At the r2SCAN with HSE06 band edges level, La incorporated on the Sr sublattice in scheelite-type SrCrO₄ (remark: further charges may be stable) shows a zero phonon line (hole capture at charge 0) of 2.79 eV, a relaxation energy (hole capture at charge 0) of 0.88 eV, a mean phonon energy (hole capture at charge 0) of 78 meV, a lower bound on the Huang Rhys factor (hole capture at charge 0) of 11.4, a classical barrier to nonradiative capture (hole capture at charge 0) of 1.03 eV and an emission peak if radiative (hole capture at charge 0) of 1.91 eV. According to r2SCAN with HSE06 band edges, an O vacancy in YOF in Pnma, orthorhombic has a zero phonon line (hole capture at charge +1) of 3.61 eV, a relaxation energy (hole capture at charge +1) of 1.68 eV, a mean phonon energy (hole capture at charge +1) of 44 meV, a lower bound on the Huang Rhys factor (hole capture at charge +1) of 37.9, a classical barrier to nonradiative capture (hole capture at charge +1) of 0.56 eV and an emission peak if radiative (hole capture at charge +1) of 1.93 eV. According to r2SCAN with HSE06 band edges, S on Ge's site in Ag2BeGeS4 in I-4 has a zero phonon line (electron capture at charge 0) of 1.35 eV, a relaxation energy (electron capture at charge 0) of 1.04 eV, a mean phonon energy (electron capture at charge 0) of 27 meV and a classical barrier to nonradiative capture (electron capture at charge 0) of 0.02 eV. At the HSE06 level, Mo at an interstitial site in monoclinic ZrO₂ (remark: further charges may be stable) shows a zero phonon line (hole capture at charge +2) of 2.88 eV, a relaxation energy (hole capture at charge +2) of 1.08 eV, an emission peak if radiative (hole capture at charge +2) of 1.81 eV and an emission width at 300 K (hole capture at charge +2) of 0.67 eV. According to r2SCAN with HSE06 band edges, N incorporated on the O sublattice in LaSb₃O₉ in Cmcm, orthorhombic (Wyck. 8f, x/a = 0, y/b = 0.16, z/c = 0.62) has a zero phonon line (hole capture at charge -1) of 2.41 eV, a relaxation energy (hole capture at charge -1) of 1.06 eV, a mean phonon energy (hole capture at charge -1) of 54 meV, a lower bound on the Huang Rhys factor (hole capture at charge -1) of 19.6, a classical barrier to nonradiative capture (hole capture at charge -1) of 0.43 eV and an emission peak if radiative (hole capture at charge -1) of 1.35 eV. According to r2SCAN with HSE06 band edges, Al on Hf's site in Ca2HfZrO6 in P21/c (remark: further charges may be stable) has a zero phonon line (electron capture at charge 0) of 4.67 eV, a relaxation energy (electron capture at charge 0) of 1.33 eV, a mean phonon energy (electron capture at charge 0) of 59 meV, a lower bound on the Huang Rhys factor (electron capture at charge 0) of 22.6, a classical barrier to nonradiative capture (electron capture at charge 0) of 2.08 eV and an emission peak if radiative (electron capture at charge 0) of 3.34 eV. At the r2SCAN with HSE06 band edges level, Eu on La's site in LaTaO4 in Cmc21 (remark: The perfect crystal gains by a distortion that a defect or a carrier set off in another calculation, so it is probably unstable at 0 K, and these numbers are for the undistorted form) shows a zero phonon line (hole capture at charge -1) of 3.48 eV, a relaxation energy (hole capture at charge -1) of 0.67 eV, a mean phonon energy (hole capture at charge -1) of 54 meV, a lower bound on the Huang Rhys factor (hole capture at charge -1) of 12.4, a classical barrier to nonradiative capture (hole capture at charge -1) of 2.94 eV and an emission peak if radiative (hole capture at charge -1) of 2.81 eV. According to r2SCAN with HSE06 band edges, F on O's site in Sr2PO3N in Pnma (site 4c at 0.5 0.25 0.57) has a zero phonon line (hole capture at charge -1) of 2.86 eV, a relaxation energy (hole capture at charge -1) of 1.44 eV, a mean phonon energy (hole capture at charge -1) of 70 meV, a lower bound on the Huang Rhys factor (hole capture at charge -1) of 20.7, a classical barrier to nonradiative capture (hole capture at charge -1) of 0.35 eV and an emission peak if radiative (hole capture at charge -1) of 1.42 eV. At the r2SCAN with HSE06 band edges level, a Zn-on-Sr antisite defect in SrZnAsF in P4/nmm, tetragonal shows a zero phonon line (hole capture at charge -1) of 0.90 eV, a relaxation energy (hole capture at charge -1) of 0.37 eV, a mean phonon energy (hole capture at charge -1) of 18 meV, a lower bound on the Huang Rhys factor (hole capture at charge -1) of 20.8, a classical barrier to nonradiative capture (hole capture at charge -1) of 0.19 eV and an emission peak if radiative (hole capture at charge -1) of 0.53 eV. At the r2SCAN with HSE06 band edges level, Sb incorporated on the Te sublattice in β-TeO₃ (remark: further charges may be stable) shows a zero phonon line (electron capture at charge 0) of 1.90 eV, a relaxation energy (electron capture at charge 0) of 1.03 eV, a mean phonon energy (electron capture at charge 0) of 55 meV, a lower bound on the Huang Rhys factor (electron capture at charge 0) of 18.6, a classical barrier to nonradiative capture (electron capture at charge 0) of 0.18 eV and an emission peak if radiative (electron capture at charge 0) of 0.87 eV. At the r2SCAN with HSE06 band edges level, a Mo-on-La antisite defect in La₂MoO₆ in I4₁/acd, tetragonal shows a zero phonon line (hole capture at charge +2) of 2.45 eV, a relaxation energy (hole capture at charge +2) of 1.01 eV, a mean phonon energy (hole capture at charge +2) of 72 meV, a lower bound on the Huang Rhys factor (hole capture at charge +2) of 14.0, a classical barrier to nonradiative capture (hole capture at charge +2) of 0.52 eV and an emission peak if radiative (hole capture at charge +2) of 1.45 eV. At the r2SCAN+rVV10 with HSE06 band edges level, F incorporated on the Te sublattice in CdZn₂Te₃ in Cc, monoclinic (site 4a: 0.13 0.26 0.87) shows a zero phonon line (electron capture at charge 0) of 1.30 eV, a mean phonon energy (electron capture at charge 0) of 9 meV and a classical barrier to nonradiative capture (electron capture at charge 0) of 0.00 eV.